Calculated properties

| compound | case | theory | remark | SD of the (+1/0) level above E_V over sites [eV] | SD of the (0/-1) level above E_V over sites [eV] | SD of the (-1/-2) level above E_V over sites [eV] |
|---|---|---|---|---|---|---|
| a-O66.67Si33.33 | manganese at the silicon position | HSE06 | this method failed its lab check; a learned potential made the glass; HSE06 spreads holes too much in silica | 0.22 | 0.23 | 0.29 |